DFT results

Pt<sub>4</sub>Ni<sub>5</sub> [I4/mmm, #139]
functional: HSE06
remark: doubtful: the cells may be in different spin or electronic states, so their differences needn't come from the stated change
magnetic moment: 6.38 μB/formula unit